Computed values

Task: estimate the TM result for Pb substituting for Cr in MgCr3VS8 (R3m) (1 in 6) (remark: doubtful: it includes the strain energy of another functional's geometry).
Answer: energy of substitution 2.0 eV

Task: estimate the PET-OMat-S (machine-learned potential) result for Ba substituting for Hf in Hf2Ge (I4/mcm) (1 in 16).
Answer: energy of substitution 3.9 eV

Q: What does r²SCAN give for Fe_Ni (12-fold site) in tetragonal TiNi5Si (P4/mmm, no. 123) (substituted fraction x = 1/20)?
A: The energy of substitution is 1.1 eV.

Task: estimate the r²SCAN result for S substituting for N (site 5 of 6) in HfZr4NbN6 (P3m1) (1 in 18).
Answer: energy of substitution 1.8 eV

Q: What does r²SCAN give for S_Cl in tetragonal SmBi2O4Cl (P4/mmm, no. 123) (substituted fraction x = 1/4) (remark: doubtful: the cell isn't fully relaxed)?
A: The energy of substitution is 2.8 eV.

Q: What does GGA-PBEsol give for B_C (site 1 of 2) in shortite Na2Ca2C3O9 (substituted fraction x = 1/6)?
A: The energy of substitution is -0.2 eV.

Q: What does GGA-PBEsol give for Ga_Al (next to 8 Al, 2 Sc and 2 Ti) in tetragonal ScTiAl6 (P4/mmm, no. 123) (substituted fraction x = 1/24)?
A: The energy of substitution is -0.1 eV.

Task: estimate the r²SCAN result for N_O (site 3 of 4) in monoclinic BaGa4O7 (C2/c, no. 15) (substituted fraction x = 1/14).
Answer: energy of substitution 4.8 eV

Q: What does MACE-MPA-0+D3(BJ) (machine-learned potential) give for In_Al in trigonal Mg2Al2Se5 (P-3m1, no. 164) (substituted fraction x = 1/8)?
A: The energy of substitution is 0.8 eV.

Task: estimate the N12 result for Br_Te (site 2 of 2) in orthorhombic palladium ditelluride (Pnma, no. 62) (substituted fraction x = 1/16) (remark: doubtful: it includes the strain energy of another functional's geometry).
Answer: energy of substitution 0.5 eV

Task: estimate the r²SCAN+SOC result for Ga_Al (site 3 of 3) in tetragonal RuNi4Al5 (P4/mmm, no. 123) (substituted fraction x = 1/20) (remark: doubtful: it includes the strain energy of another functional's geometry).
Answer: energy of substitution 0.6 eV

Q: What does GGA-PBEsol give for In_Au (site 3 of 3) in orthorhombic Sr2Au4Ga3Al (C222, no. 21) (substituted fraction x = 1/12)?
A: The energy of substitution is 1.0 eV.